With PET-MAD-S 1.6+D3(BJ) (machine-learned potential), we obtain for a sheet of SnSe2 (two layers, parallel, Se over a deeper Se) a binding energy of the two layers of 0.285 J/m².